With r2SCAN, we obtain for PbSbO$_2$I in P4/mmm a conventional cell volume (Z = 2) of 215.9 Å³.